{"formula": "Cs5CoSeO2", "sg": "P4/mmm", "xc": "HSE06", "remark": "doubtful: it includes the strain energy of another functional's geometry", "ΔHf [eV atom⁻¹]": -1.16}
{"formula": "monoclinic Cs2LaCeS4", "sg": "P2/m", "xc": "r²SCAN+rVV10", "ΔHf [eV atom⁻¹]": -2.16}
{"formula": "orthorhombic GaAl3As3Sb", "sg": "Amm2", "xc": "LDA", "ΔHf [eV atom⁻¹]": -0.35}
{"formula": "tetragonal LaNiRhSnSb", "sg": "P4/nmm", "xc": "r²SCAN", "ΔHf [eV atom⁻¹]": -0.75}
{"formula": "Cu2ZnGe0.875Sn0.125S4", "sg": "I-42m", "case": "statistically disordered mixed crystal", "xc": "r²SCAN", "ΔHf [eV atom⁻¹]": -0.56}
{"formula": "hexagonal Sc3ZrN", "sg": "P63/mmc", "xc": "r²SCAN", "ΔHf [eV atom⁻¹]": -0.86}
{"formula": "tetragonal Sc2TiCu", "sg": "P4/mmm", "xc": "r²SCAN", "ΔHf [eV atom⁻¹]": -0.06}
{"formula": "zinc-blende GeSi", "sg": "F-43m", "xc": "r²SCAN+rVV10", "ΔHf [eV atom⁻¹]": 0.01}
{"formula": "triclinic C2H6N8O4", "sg": "P-1", "xc": "r²SCAN+rVV10", "ΔHf [eV atom⁻¹]": -0.07}
{"formula": "orthorhombic NbFeB4", "sg": "Pbam", "xc": "r²SCAN", "ΔHf [eV atom⁻¹]": -0.38}
{"formula": "Hf3NbRu2", "sg": "P4/mmm", "xc": "r²SCAN", "ΔHf [eV atom⁻¹]": -0.54}
{"formula": "rhombohedral Fe2Co4AlSi", "sg": "R-3m", "xc": "r²SCAN", "ΔHf [eV atom⁻¹]": -0.43}